Calculated properties

* CoNi₈ (No. 139), double counting: fixed, bands: r2scan, kelvin: 600: r2SCAN+DMFT at 600 K with a fixed double counting smaller of the magnetic-ion shares of the valence and conduction band edge states in DMFT, taken as 0 when no gap exists or a wide band sets it 0.00 %, DMFT lasting moment m averaged over the Co sites 1.07 μ_B
* Rb2CeCuCl8 (P-1): r2SCAN+rVV10 volume per atom 30.2 Å^3/atom
* KBaScF₆ (No. 163): r2SCAN closest Sc–F contact distance 2.03 Å, closest K–F contact distance 2.60 Å, closest Ba–F contact distance 2.62 Å
* β-Ga2O3 (C2/m), S on O's site next to a vacancy of Ga: HSE06 (remark: S_O–v_Ga(+5) may not be converged; S_O–v_Ga(+3) can rearrange into a lower defect; S_O–v_Ga can rearrange into a lower defect) (+5/+3) transition level above the valence band 1.42 eV, (+5/+3) transition level below the conduction band 2.77 eV
* magnesium titanate (MgTiO₃) (No. 2): HSE06 theoretical smallest valence-to-conduction band separation at the same k-point 5.32 eV, theoretical band gap with SOC 5.25 eV; vs observed: MgTiO3 (R-3): band gap = 3.7 eV (298 K); MgTiO3 (geikielite, R-3): band gap = 3.7 eV
* TlNpWO₆ (No. 8): r2SCAN+U E_f -2.37 eV/atom
* chalcopyrite copper gallium diselenide, F-on-Se substitution: HSE06 (remark: further charges may be stable) (+1/-1) transition level above the valence band 1.20 eV, (+1/-1) transition level below the conduction band 0.22 eV
* Cs₃(NH₃)₄H₃ (No. 220): r2SCAN energy separation ΔE to the next valence band 0.00 eV
* ScNiZn (No. 63): r2SCAN maximum ρλ over the transport axes 13.1 ×10⁻¹⁶ Ω m²
* Cu₅Mo₄O₁₂ (No. 12): r2SCAN incompressibility 130 GPa
* NiVTe₂ (No. 53): r2SCAN volume per atom 23.1 Å^3/atom
* SrCa₂Zn (No. 99): PBEsol ρ0λ averaged over transport directions 19.03 10⁻¹⁶ Ω m², bulk resistivity × MFP, basal plane 19.57 10⁻¹⁶ Ω m², ρ0λ along c 18.02 10⁻¹⁶ Ω m², Hill-averaged Poisson ratio 0.238, vL (polycrystal) 3.768 km s⁻¹, polycrystalline transverse sound velocity 2.210 km s⁻¹
* Ge₂PtS₂Te (No. 156): rev-vdW-DF2 minimum optical phonon frequency ω_min at the Γ point (imaginary modes negative) -51.67 cm^-1
* Ag₃ZnAl₃ (No. 160): r2SCAN bandwidth of hyperbolic dispersion 0.00 eV, average imaginary part of the interband relative permittivity (800–2500 nm) 30
* defect pyrochlore TlTaO₃: HSE06@PBE theoretical Eg 1.05 eV
* TlPHSe₃ (No. 12): r2SCAN+rVV10 volume per atom 24.3 Å^3/atom
* Y₂Fe₆Ge₃ (No. 189): r2SCAN Y-4d N(EF) per eV per Y atom 0.55, Fe-3d N(EF) per eV per Fe atom 0.59, Ge-4s N(EF) per eV per Ge atom 0.014, Ge-4p N(EF) per eV per Ge atom 0.29
* HgGa₂SeTe₃ (No. 1): PBEsol volume per atom 29.9 Å^3/atom
* K₂MnCrCl₆ (No. 87): r2SCAN+SOC orbital moment per Cr atom (M ∥ c) -0.030 μ_B
* Pd3Mn7 (C2/m), on the lattice of Pd3Ni7: HSE06 theoretical Eg 0.00 eV
* Rh₃Ga(100) (No. 139), t_film = 3.8 Å: LDA WF 5.24 eV
* Ca2Ir4GaGe3 (P-4m2): r2SCAN occupation n_4s per Ge atom 1.4, Ge 4s-band center vs. EF (occupied states) -9.63 eV, occupation n_4p per Ge atom 2.9, Ge 4p-band center vs. EF (occupied states) -4.19 eV
* ScUO4 (P21/c): r2SCAN+U B/G ratio 2.31, longitudinal elastic wave velocity (vl) 6.04 km s⁻¹, transverse elastic wave velocity vt 3.16 km s⁻¹, Debye sound velocity vD 3.54 km s⁻¹, θD 441 K, κ_min 1.2 W/m-K
* Ca₃Ce₂ThP₆ (No. 12): r2SCAN+rVV10 shifted to the HSE06 gap theoretical excess of the optical onset over the energy gap 0.40 eV, direct absorption edge (α = 10 μm⁻¹) 1.58 eV, coefficient of direct absorption for 589 nm light 52 per μm, limiting efficiency of a 0.5-micrometre-thick solar cell based on the direct absorption spectrum 21.6 %
* CrP₅O₁₅ (No. 11): r2SCAN+U+rVV10 occupation n_3d per Cr atom 3.9, VBM-referenced center of mass of the occupied Cr 3d partial DOS -3.18 eV, occupation n_3p per P atom 1.1, VBM-referenced center of mass of the occupied P 3p partial DOS -6.10 eV, occupation n_2p per O atom 4.9, VBM-referenced center of mass of the occupied O 2p partial DOS -3.37 eV
* CoTeI (Pmmn), sheet, 1 layer: PBEsol+DMFT theoretical Eg 0.00 eV
* NiIr3 (Imm2): r2SCAN absolute local spin moment on Ni including SOC 0.98 μ_B, absolute local spin moment on Ir including SOC 0.31 μ_B, net μ_spin (SOC) 1.86 μB per formula unit
* Zr₂Ru₃NiSi₂Ge (No. 38): PBEsol (remark: doubtful: the cell and its end members may not have kept one structure) alloy formation enthalpy from the Amm2 parent compounds Zr₂Ru₃NiSi₃ and Zr₂Ru₃NiGe₃ 21.36 meV atom⁻¹
* LaRhSi (No. 198): HSE06 (remark: doubtful: it includes the strain energy of another functional's geometry) E_f -1.14 eV/atom
* C₁₂H₈FeN₁₀ (No. 12): HSE06 theoretical Eg 2.90 eV
* RaCa₄Te₅ (No. 12): r2SCAN+rVV10 energy above the ground-state hull 42 meV atom⁻¹, cohesive energy 4.20 eV/atom, D_calc 4.88 g cm⁻³, energy of formation including the spin-orbit interaction -1.890 eV/atom
* Cs₄CrGeBr₁₂ (No. 166), uniaxial strain ε = -3% along [0001]: PBEsol+DMFT max. long-lived d moment (PM state) 2.996 μ_B, max. d-shell μ_inst 3.251 μ_B